When rhombohedral Mg3Rh2Cd3 in R3m is calculated with DFT (r2SCAN), the bulk modulus K is 94 GPa.
When tetragonal CuAl2O4 in I4_1/amd is calculated with hybrid DFT (HSE06), the calculated energy gap is 3.05 eV.
We ran G0W0+BSE on tetragonal Ge2SiN4 in I-42d (-2% uniaxial strain along [001]) and found that its power reflection coefficient at 589 nm is 14.42 % and its index of refraction n for 589 nm light is 2.224.
We ran DFT (r2SCAN) on tetragonal Sr2AgAu3Ga4 in P-4m2 and found that its bare plasma frequency ωpl is 4.96 eV, its vF,rms is 6.90 ×10⁵ m/s, its product of resistivity and mean free path is 14.2 ×10⁻¹⁶ Ω m², its smallest intraband plasma frequency is 3.23 eV, its largest intraband plasma frequency is 5.62 eV and its ρλ product along the best axis is 10.9 ×10⁻¹⁶ Ω m².
When N_{S} in rhombohedral CdGaSbS in R3m (in the growth that favours it most) is calculated with r2SCAN+rVV10 with HSE06 band edges, the formation energy in the 0 charge state with the Fermi level at the valence band maximum is 2.09 eV and the formation energy in the -1 charge state with the Fermi level at the valence band maximum is 2.12 eV.
We ran DFT (r2SCAN) on rhombohedral Ga4Al2N3AsP2 in R3 (+2.4% biaxial strain in the (0001) plane, other dimensions held) and found that its near-Fermi-level density of states (DOS, window half-width ≈ 0.4 eV) is 0.068 states/eV per atom, its ΔE vs. the undeformed cell is 14.38 meV/atom and its direction-averaged in-plane stress σip (positive for tension) is 5.894 GPa.
We ran r2SCAN+rVV10 on orthorhombic La2AgGaSe5 in Cmc2_1 and found that its vibrational free energy at 50 K is 22 meV/atom, its vibrational free energy at 100 K is 16 meV/atom, its vibrational free energy at 200 K is -10 meV/atom, its vibrational free energy at 298 K is -48 meV/atom, its vibrational free energy at 600 K is -207 meV/atom and its vibrational free energy at 1000 K is -477 meV/atom.
We ran DFT (r2SCAN) on orthorhombic Sr3Ir2In2 in Pbcm and found that its heat of formation is -0.44 eV per atom.
When Ti2CrB6 in P6/mmm is calculated with DFT (r2SCAN), the R(450 nm) is 50 %, the R(550 nm) is 52 %, the R(633 nm) is 53 % and the R(650 nm) is 54 %.
We ran r2SCAN+rVV10 on orthorhombic MgZnTe2 in Pmn2_1 and found that its vibrational free energy at 50 K is 25 meV/atom, its vibrational free energy at 100 K is 19 meV/atom, its vibrational free energy at 200 K is -6 meV/atom, its vibrational free energy at 298 K is -42 meV/atom, its vibrational free energy at 600 K is -195 meV/atom and its vibrational free energy at 1000 K is -459 meV/atom.
When cubic NbPt3 in Pm-3m is calculated with DFT (r2SCAN), the bulk modulus K is 271 GPa.
We ran DFT (r2SCAN) on orthorhombic Rb2BeF4 in Pnma and found that its wavenumber of the highest-lying longitudinal polar phonon is 884 cm^-1.